Computed values

At the DFT (LDA) level, the (100) surface of Au8InSn2 (C2/m) (22.1 Å film) shows a D(E) averaged from about 0.2 eV below to about 0.2 eV above EF of 0.348 states/eV per atom.